PBEsol gives ordered Ga₀.₅Al₀.₅N (space group P4/mmm, #123) an isotropically averaged refractive index n(λ → ∞) of 2.549 and an extraordinary minus ordinary refractive index of 0.004.